Computed values

Task: estimate the r2SCAN+rVV10 with HSE06 band edges result for Fm-3m BaF2(111) on P-6m2 GaSe(0001).
Answer: valence offset (film less substrate) -3.61 eV and conduction offset (film less substrate) 3.44 eV